First-principles data

Bi₂MnO₄ in P2₁ / r²SCAN+rVV10 / unit-cell volume (14 atoms): 234.5 Å³
MnCo₂Pt₉ in P4/mmm / MACE-MPA-0 (machine-learned potential) / unit cell volume: 178.6 Å³ / number of atoms in the cell: 12 / volume per atom: 14.88 Å³
tin diselenide (SnSe₂) in Pnma / r²SCAN+rVV10 / unit cell volume: 314.3 Å³ / number of formula units Z: 4
NbMo2Ru9 in P-3m1 / HSE06 / conventional cell volume (12 atoms): 166.9 Å³
CaBi₂O₄ in C2/m / r2SCAN / unit cell volume (14 atoms): 242.6 Å³ / volume per atom: 17.33 Å³
MnMo₂O₇ in C2/c / r2SCAN / volume of the conventional unit cell (Z = 4): 636.0 Å³
BaSrTh₂N₄ in P6₃/mmc / r²SCAN+rVV10 / unit cell volume: 300.3 Å³ / number of formula units Z: 2
DyRh₃B₂ in P6/mmm / r2SCAN / conventional cell volume: 78.18 Å³ / number of atoms in the cell: 6 / volume per atom: 13.03 Å³
Hg₃SnSe₂Te₂ in P4/mmm / PET-OMAD-S (machine-learned potential) / volume of the conventional unit cell (8 atoms): 206.3 Å³ / volume per atom: 25.79 Å³
Ca₂H₂O₂ClBr in P3m1 / PBEsol / unit-cell volume: 129.0 Å³ / number of formula units Z: 1
Ti2CdBr4 in C2/m / SOGGA / conventional cell volume: 375.7 Å³ / number of atoms in the cell: 14
Ti3TaCoAl5 in P4mm / EAM (force field) (remark: doubtful: it relaxed to a cell whose proportions differ from the given one's by over 8%) / volume of the conventional unit cell: 167.0 Å³ / number of formula units Z: 1 / volume per atom: 16.70 Å³
MoFe₃B₄ in Cc / PBEsol / unit cell volume (Z = 4): 269.7 Å³
AgAuO₃ in C2 / r²SCAN+rVV10 / unit cell volume: 253.0 Å³ / number of formula units Z: 4 / volume per atom: 12.65 Å³
CaWO4 in I41/a / PET-OMAD-S (machine-learned potential) / unit-cell volume (Z = 4): 307.4 Å³
monoclinic NaSbS2 in C2/c / r²SCAN+rVV10 / unit cell volume (Z = 4): 378.4 Å³